DFT results

Ga3AsTe2Se (space group Cm)
functional: HSE06 with spin-orbit coupling
proportion of Rashba-type spin texture at the VB edge calculated with HSE06: 64 %